Simulation summary

| Crystal | Symmetry | Case | Theory | Remark | Result | experimental value |
|---|---|---|---|---|---|---|
| Nb2Ge | I4/mcm | - | r2SCAN meta-GGA | - | magnitude of e²qQ/h at the Ge site 61.9 MHz; maximum germanium nuclear quadrupole resonance (NQR) frequency 10.3 MHz | - |
| PbFe(TeO₃)₂ | C2/c | - | r2SCAN+U+rVV10 | - | conduction-band effective mass at 21° from [10−1] 0.91 m_e; electron effective mass along b 0.99 m_e; conduction-band effective mass at 3° from [101] 1.2 m_e | - |
| Ca2Sn3O8 | R-3m | - | r2SCAN meta-GGA | - | shear elastic modulus 56 GPa; elastic modulus 145 GPa | - |
| Ta2NbVN4 | P-6m2 | Mn substituting for V, 1 in 4 | r2SCAN meta-GGA | doubtful | substitution energy E_sub 2.06 eV | - |
| C₄H₆S₄ | P2₁/c | - | r2SCAN+rVV10 shifted to the HSE06 gap | - | theoretical onset–gap separation (E_onset − E_gap) 0.16 eV; E_onset (direct absorption, α = 10/μm) 2.21 eV; direct optical absorption coefficient α at λ = 589 nm 4.1 per μm; η_max of an ideal 0.5 μm thick solar cell (direct transitions only) 20.8 % | - |
| BaYAu2 | P4/mmm | on the lattice of BaCaAu2 | LDA+SOC | doubtful | density of states N(E) averaged over approximately EF ± 0.2 eV 0.748 states/eV per atom; average Fermi velocity 4.587 10⁵ m/s | - |
| LaIrSbO₆ | P312 | -1.5% equibiaxial strain in (0001) | DFT-LDA | - | total magnetic moment per atom 0.09 μB per atom | - |
| KNaPH | P3m1 | - | BEEF-vdW | - | theoretical electronic band gap 1.03 eV | - |
| Sr₂CoMnO₆ | I4/mmm | - | r2SCAN+U | - | plasma energy ħω_p 2.95 eV; root-mean-square Fermi velocity 2.87 ×10⁵ m/s; figure of merit ρ0λ 18.7 ×10⁻¹⁶ Ω m²; ħω_p,min 2.88 eV; largest principal value of ωp 2.98 eV; best-axis ρλ 17.7 ×10⁻¹⁶ Ω m² | - |
| K₂SO₃ | P-3m1 | - | r2SCAN meta-GGA | - | band gap pressure coefficient 28.0 meV/GPa; theoretical volume deformation potential of the band gap aV -0.92 eV; theoretical change in the smallest direct energy gap per unit volumetric strain -1.38 eV; B 32.8 GPa | - |
| ludwigite-type Ni₂GaO₂(BO₃) | - | - | r2SCAN+U | - | total magnetic moment per atom 0.00 μB per atom | - |
| Pb4P6N12S | I-43m | - | HSE06 hybrid DFT | - | theoretical electronic band gap 3.12 eV | - |
| W₂N₃ | P6₃/mcm | without spin polarization | r2SCAN meta-GGA | - | crystal density 12.63 g/cm3; E_coh 6.63 eV per atom; electronic DOS g(EF) 0.03 per eV per atom | - |
| Y2P4O13 | C2221 | - | r2SCAN meta-GGA | - | highest linear electro-optical (Pockels) coefficient 0.05 pm/V; maximum n³r 0.22 pm/V; largest n³r divided by the dielectric constant along the field 0.03 pm/V | - |
| Ni4PdAu | F-43m | - | r2SCAN meta-GGA | - | optical absorption per unit volume of a small spherical particle in water between 400 and 700 nm 17 μm²/μm³; optical absorption per unit volume of a small spherical particle in water between 700 and 1350 nm 4.2 μm²/μm³ | - |
| LaMg₂Ni₉ | R-3m | - | PBEsol+DMFT at 600 K with a fixed double counting, paramagnetic | - | DMFT gap in the paramagnetic phase 0.0 eV; m*/m_band (DMFT) 1.66; Sommerfeld parameter γ per f.u. in dynamical mean-field theory (DMFT) 64.5 mJ/(mol K²); largest DMFT instantaneous on-site magnetic moment (z component) 1.00 μB; largest screened local moment along one axis from paramagnetic DMFT 0.16 μB | - |
| MgZnTe₂ | I-42d | valence-band holes | HSE06+SOC | - | Seebeck coefficient α for a doping density of 1e+18/cm³ at 900 K 650 μV/K; Seebeck coefficient α for a doping density of 1e+19/cm³ at 900 K 452 μV/K; Seebeck coefficient α for a doping density of 1e+20/cm³ at 900 K 259 μV/K; Seebeck coefficient α for a doping density of 1e+21/cm³ at 900 K 103 μV/K | - |
| Co₂SiO₄ | Pnma | - | r2SCANh | - | enthalpy of formation -2.13 eV per atom | formation enthalpy = -353 kcal/mol (single crystal, 298 K) |
| AgHg₂InSe₂S₂ | P1 | - | r2SCAN meta-GGA | - | mean atomic volume 27.0 Å3/atom | - |
| La₁₂SnGe₄S₂₈ | P1 | - | r2SCAN meta-GGA | - | elastic tensor component C24 -0.5 GPa; elastic tensor component C25 0.1 GPa; elastic tensor component C26 0.1 GPa; elastic tensor component C34 -2.0 GPa; elastic tensor component C35 0.0 GPa; elastic tensor component C36 1.5 GPa | - |
| Zr₃TiSb₄ | R3 | - | r2SCAN meta-GGA | - | elastic tensor component C11 188 GPa; elastic tensor component C12 68.7 GPa; elastic tensor component C13 74.6 GPa; elastic tensor component C33 170 GPa; elastic tensor component C44 66.4 GPa; elastic tensor component C14 13.0 GPa | - |
| HfNi₄P₄ | P4/mmm | - | r2SCAN meta-GGA | - | crystal density 7.12 g/cm3; signed distance to the hull of all other phases (positive above) 102 meV per atom; E_coh 4.92 eV per atom; electronic DOS g(EF) 0.46 per eV per atom | - |
| BiFe₂SnO₆ | P1 | - | r2SCAN+U shifted to the HSE06 gap | - | theoretical onset–gap separation (E_onset − E_gap) 1.48 eV; E_onset (direct absorption, α = 10/μm) 3.32 eV; direct optical absorption coefficient α at λ = 589 nm 0.00 per μm; η_max of an ideal 0.5 μm thick solar cell (direct transitions only) 3.0 % | - |
| Y2Cu3Si | R-3m | - | HSE06 hybrid DFT | - | density of states N(E) averaged over approximately EF ± 0.2 eV 0.453 states/eV per atom | - |
| AgAlGeTe₄ | I-4 | - | HSE06 hybrid DFT | - | theoretical electronic band gap 1.12 eV | - |
| amorphous gallium zinc tungsten oxide (Ga₀.₆₄Zn₀.₂₄W₀.₁₂O₁.₅₆) | - | - | r2SCAN with HSE06's shift | a learned potential made the glass | n(633 nm) 1.905 | - |
| Ho₅Au₂Sb | I4/mcm | - | r2SCAN meta-GGA | - | Sb 5p electron count per atom (filled states) 3.8; mean energy of the filled antimony 5p states measured from the Fermi level -3.07 eV | - |
| 2D heterostructure PdSe₂/MoTeS | - | - | r2SCAN+rVV10 with HSE06 band edges | - | ΔEc (PdSe₂ relative to MoTeS) 0.963 eV | - |
| Lu₃TaO₇ | C222₁ | - | r2SCAN meta-GGA | - | shear elastic modulus 91 GPa; elastic modulus 230 GPa | - |
| CsTl₂Cu₂F₇ | I4/mmm | - | r2SCAN+U | - | energy above hull (E_hull) 36 meV per atom; crystal density 6.86 g/cm3; spin-orbit-corrected formation energy per atom -2.053 eV per atom | - |
| Cu₂O₃ (110) | Fdd2 | film thickness 11.2 Å | DFT-LDA | doubtful: it includes the strain energy of another functional's geometry | surface energy per unit area 1.69 J/m^2 | - |
| dittmarite-type KMgPO₄·H₂O | - | valence-band holes | HSE06+SOC | The holes are so heavy that they may hop rather than move in bands, which the calculation assumes | Seebeck coefficient α for a doping density of 1e+18/cm³ at 600 K 917 μV/K; Seebeck coefficient α for a doping density of 1e+19/cm³ at 600 K 719 μV/K; Seebeck coefficient α for a doping density of 1e+20/cm³ at 600 K 520 μV/K; Seebeck coefficient α for a doping density of 1e+21/cm³ at 600 K 322 μV/K | - |